Computed values

formula & space group & case & functional & remark & result \\
\hline
CaLaPd$_{2}$Si$_{4}$ & Amm2, no. 38 & - & r2SCAN meta-GGA & - & density of states N(E) averaged over approximately E$_{F}$ ± 0.2 eV 0.391 states/eV per atom; Hill shear modulus 45.64 GPa; Young's modulus E in the Hill approximation 119.1 GPa; Poisson's ratio (Voigt–Reuss–Hill average) 0.305; longitudinal sound velocity v$_{l}$ (polycrystalline) 5.464 km/s; transverse sound velocity v$_{t}$ of the polycrystalline aggregate 2.893 km/s \\
ordered Rb$_{0.5}$Li$_{0.5}$O$_{3}$ & C2/m, no. 12 & - & r2SCAN meta-GGA & - & density of states N(E) averaged over approximately E$_{F}$ ± 0.2 eV 1.387 states/eV per atom \\
HfCo$_{5}$ & F$\bar{4}$3m, no. 216 & - & AM05+SOC & - & density of states N(E) averaged over approximately E$_{F}$ ± 0.2 eV 1.352 states/eV per atom; maximum atom-resolved spin moment 1.653 Bohr magnetons; largest magnitude of the atomic orbital moment μ$_{L}$ 0.103 Bohr magnetons \\
Zr$_{2}$MnIr$_{2}$RhAl$_{2}$ & P$\bar{4}$m2, no. 115 & - & r2SCAN meta-GGA & - & density of states N(E) averaged over approximately E$_{F}$ ± 0.2 eV 0.242 states/eV per atom \\
Li$_{5}$Cd$_{4}$ & P$\bar{3}$m1, no. 164 & using the Li$_{5}$In$_{4}$ cell parameters & AM05 & - & density of states N(E) averaged over approximately E$_{F}$ ± 0.2 eV 0.381 states/eV per atom \\
Ba2SrCaCu & P4/mmm & on the lattice of Ba2SrCaAg & r2SCAN meta-GGA & - & density of states N(E) averaged over approximately E$_{F}$ ± 0.2 eV 0.987 states/eV per atom; polarization-averaged intraband plasma energy 2.301 eV; intraband plasma energy for polarisation parallel to the basal plane 2.342 eV; ω$_{p}$ ∥ c 2.217 eV; mean ρ$_{0}$ × λ over crystal directions 37.89 10⁻¹⁶ Ω m²; ρλ perpendicular to the c-axis 38.05 10⁻¹⁶ Ω m² \\
ordered Ta$_{0.5}$Nb$_{0.5}$C & P$\bar{6}$m2, no. 187 & pressurized to 5 GPa & DFT-LDA & - & density of states N(E) averaged over approximately E$_{F}$ ± 0.2 eV 0.396 states/eV per atom; ⟨v$_{F}$⟩ 4.524 10⁵ m/s \\
InAuNiSn & P3m1, no. 156 & - & WC & - & density of states N(E) averaged over approximately E$_{F}$ ± 0.2 eV 0.518 states/eV per atom; ⟨v$_{F}$⟩ 7.388 10⁵ m/s \\
La$_{5}$CS$_{4}$ & I4/m, no. 87 & - & r2SCAN meta-GGA & - & density of states N(E) averaged over approximately E$_{F}$ ± 0.2 eV 0.426 states/eV per atom \\
Ga2Al & C2/m & - & r2SCAN meta-GGA & - & density of states N(E) averaged over approximately E$_{F}$ ± 0.2 eV 0.320 states/eV per atom; ⟨v$_{F}$⟩ 13.32 10⁵ m/s; polarization-averaged intraband plasma energy 10.65 eV; mean ρ$_{0}$ × λ over crystal directions 6.945 10⁻¹⁶ Ω m² \\
Ir$_{5}$NiGe$_{4}$ & Pm, no. 6 & - & r2SCAN meta-GGA & - & density of states N(E) averaged over approximately E$_{F}$ ± 0.2 eV 0.708 states/eV per atom \\
Cr$_{3}$SnGe$_{2}$ & P6/mmm, no. 191 & - & HSE12s & - & density of states N(E) averaged over approximately E$_{F}$ ± 0.2 eV 0.419 states/eV per atom \\
Rh$_{2}$Ni$_{3}$ & Immm, no. 71 & - & BEEF-vdW & - & density of states N(E) averaged over approximately E$_{F}$ ± 0.2 eV 1.688 states/eV per atom; spin polarization around the Fermi energy -15.11 %; maximum atom-resolved spin moment 0.661 Bohr magnetons \\
FeCoIn & I4mm, no. 107 & - & DFT-LDA & - & density of states N(E) averaged over approximately E$_{F}$ ± 0.2 eV 0.852 states/eV per atom; ⟨v$_{F}$⟩ 3.119 10⁵ m/s; spin polarization around the Fermi energy -46.13 %; Hill shear modulus 58.04 GPa; Young's modulus E in the Hill approximation 155.5 GPa; second-order elastic constant C$_{11}$ 205.4 GPa \\
Mn4CuS8 & F-43m & (001) surface, 13.8 Å film & HSE06 hybrid DFT & not the ground state & density of states N(E) averaged over approximately E$_{F}$ ± 0.2 eV 0.189 states/eV per atom; spin polarization around the Fermi energy 100 %; maximum atom-resolved spin moment 3.796 Bohr magnetons \\
Sc$_{5}$P$_{4}$S & I4/mmm, no. 139 & - & GGA-PBEsol & - & density of states N(E) averaged over approximately E$_{F}$ ± 0.2 eV 0.202 states/eV per atom \\
Co$_{2}$AlGa$_{2}$ & P$\bar{3}$m1, no. 164 & - & HSE06 hybrid DFT & - & density of states N(E) averaged over approximately E$_{F}$ ± 0.2 eV 0.552 states/eV per atom; Hill shear modulus 74.15 GPa; Young's modulus E in the Hill approximation 192.2 GPa; second-order elastic constant C$_{11}$ 260.4 GPa; second-order elastic constant C$_{12}$ 113.0 GPa; second-order elastic constant C$_{13}$ 82.91 GPa \\
Ru$_{3}$RhCo$_{6}$ & P3m1, no. 156 & +1.5% strain applied along the [1$\bar{1}$00] axis & r2SCAN meta-GGA & doubtful & density of states N(E) averaged over approximately E$_{F}$ ± 0.2 eV 0.946 states/eV per atom; energy difference ΔE with respect to the unstrained lattice 2.388 meV atom⁻¹; axial stress under uniaxial loading (tensile positive) 4.304 GPa \\
Cd$_{2}$Ni$_{3}$Si & R$\bar{3}$m, no. 166 & using the Mg$_{2}$Ni$_{3}$Si cell parameters & LDA (VWN)+SOC & - & density of states N(E) averaged over approximately E$_{F}$ ± 0.2 eV 0.396 states/eV per atom \\
Hf3ZnO & Cmcm & - & vdW-DF3-opt1 & - & density of states N(E) averaged over approximately E$_{F}$ ± 0.2 eV 0.618 states/eV per atom \\
rocksalt zirconium monosulfide & - & - & rev-vdW-DF2 & - & density of states N(E) averaged over approximately E$_{F}$ ± 0.2 eV 0.686 states/eV per atom; ⟨v$_{F}$⟩ 8.001 10⁵ m/s \\
Ca2Ga3Ge & Cm & - & DFT-LDA & - & density of states N(E) averaged over approximately E$_{F}$ ± 0.2 eV 0.380 states/eV per atom \\
TiNb$_{2}$Cu & P4mm, no. 99 & (110)-oriented surface, film thickness 6.9 Å & BEEF-vdW & - & density of states N(E) averaged over approximately E$_{F}$ ± 0.2 eV 1.118 states/eV per atom \\
Pd$_{8}$InGa$_{2}$ & Immm, no. 71 & (001)-oriented surface, film thickness 12.1 Å & GGA-PBEsol & - & density of states N(E) averaged over approximately E$_{F}$ ± 0.2 eV 0.442 states/eV per atom \\